Calculated properties

compound & space group & method & unit-cell volume (6 atoms) [Å³] \\
\hline
Ti4FeIr & P4/mmm & r²SCAN & 88.38 \\